Computed values

Formula & Space group & Case & Method & Plasma energy of the free electrons [eV] \\
\hline
La$_4$Al$_3$I$_6$ (lanthanum aluminum iodide) & P$\bar{3}$1m, trigonal & wavelength: 555, thickness: 200 & r²SCAN, from the optical spectrum & 1.58 \\
In$_2$Ga$_3$O$_7$ (indium gallium oxide) & R$\bar{3}$m, rhombohedral & - & r²SCAN, from the optical spectrum & 2.98 \\